BEEF-vdW run on Nb₃Au₅ (P4/mmm, No. 123) finished: cell volume (8 atoms) = 146.1 Å³
r²SCAN+rVV10 run on LiZnGaSi₃S₃ (C2/m, No. 12) finished: unit-cell volume = 1433 Å³, number of atoms in the cell = 72
r²SCAN+rVV10 run on ArCs₂PdBr₆ (Fm3̄m, No. 225) finished: conventional cell volume (40 atoms) = 1412 Å³
WC run on CoWP (Pnma, No. 62) finished: unit cell volume (12 atoms) = 144.0 Å³
r2SCAN run on Ca₃ErPd₄ (P4/mmm, No. 123) finished: unit-cell volume (Z = 1) = 171.0 Å³
PBE run on In₅As₄Sb (R3m, No. 160) finished: volume of the unit cell (hexagonal axes) = 929.5 Å³, number of formula units Z = 3
HISS run on RuTiCN (Amm2, No. 38) finished: conventional cell volume = 155.2 Å³, number of formula units Z = 4
r2SCAN run on LaCo₂Al (Pmmn, No. 59) finished: volume of the unit cell (Z = 2) = 158.3 Å³
r2SCAN run on Mg2CdS3 (Fdd2) finished: unit cell volume (Z = 16) = 2249 Å³, volume per atom = 23.43 Å³
LDA run on MgSnO₂ (P4/nmm, No. 129) finished: unit cell volume (8 atoms) = 111.7 Å³, volume per atom = 13.96 Å³
PBE run on Co2NiSi6 (I4/mmm) finished: volume of the unit cell = 232.6 Å³, number of formula units Z = 2, volume per atom = 12.92 Å³
PET-OMat-S (machine-learned potential) run on Mg₄PdBi (C2/c, No. 15) finished: unit-cell volume (24 atoms) = 561.3 Å³, volume per atom = 23.39 Å³
r2SCAN run on Ta₃Mo₃C (Cm, No. 8) finished: unit cell volume (Z = 22) = 2321 Å³
PBE run on AgCuNiSn (F-43m) finished: unit cell volume (Z = 4) = 251.7 Å³, volume per atom = 15.73 Å³
PBEsol run on Rh₈Ni (I4/mmm, No. 139) finished: cell volume (18 atoms) = 237.8 Å³, volume per atom = 13.21 Å³
HSE06 run on Pd₂NiSn₄ (R3̄m, No. 166) finished: unit cell volume (hexagonal axes, 21 atoms) = 422.1 Å³
MACE-MPA-0+D3(BJ) (machine-learned potential) run on Cs₂SrMgI₂Br₄ (I4/mmm, No. 139) finished: volume of the conventional unit cell = 777.8 Å³, number of formula units Z = 2
HSE06 run on CdGaAsS (R3m, No. 160) finished: conventional cell volume (hexagonal axes, Z = 3) = 289.0 Å³
r2SCAN run on SrCdO2 (Pnma) finished: volume of the conventional unit cell (16 atoms) = 241.9 Å³
PBEsol run on TaVSi₂P₂ (P4mm, No. 99) finished: unit cell volume (6 atoms) = 83.36 Å³
r2SCAN run on LiEuYS₃ (C2/m, No. 12) finished: cell volume V (Z = 4) = 524.4 Å³, volume per atom = 21.85 Å³
r2SCAN run on LiPdGaF₆ (P3̄1c, No. 163) finished: volume of the unit cell = 203.7 Å³, number of atoms in the cell = 18
r²SCAN+rVV10 run on Tb₄Se₅ (I4/m, No. 87) finished: unit cell volume = 465.7 Å³, number of formula units Z = 2, volume per atom = 25.87 Å³
r2SCAN run on TiVNbN₃ (P3m1, No. 156) finished: unit cell volume = 57.83 Å³, number of atoms in the cell = 6
PET-MAD-S 1.6 (machine-learned potential) run on LiO (P4₂/mnm, No. 136) finished: cell volume V = 77.00 Å³, number of atoms in the cell = 8
r²SCAN+rVV10 run on Ho2Te5 (Cmcm) finished: unit cell volume (28 atoms) = 813.7 Å³
HSE06 run on Rb2GaF7 (P4/mmm) finished: cell volume V = 180.3 Å³, number of formula units Z = 1
PBEsol run on HfVInC (P3̄m1, No. 164) finished: cell volume V (8 atoms) = 121.5 Å³
PET-OMat-S (machine-learned potential) run on RuWO₅ (Amm2, No. 38) finished: volume of the conventional unit cell (14 atoms) = 187.4 Å³
r2SCAN run on In₃AlAs₄ (Amm2, No. 38) finished: cell volume V = 431.6 Å³, number of atoms in the cell = 16
HSE06+D3 run on L12 ScPt3 (Pm-3m) finished: conventional cell volume = 59.80 Å³, number of formula units Z = 1, volume per atom = 14.95 Å³
MACE-MPA-0 (machine-learned potential) run on ZrCuSiP (P4/nmm, No. 129) finished: unit cell volume (Z = 2) = 122.1 Å³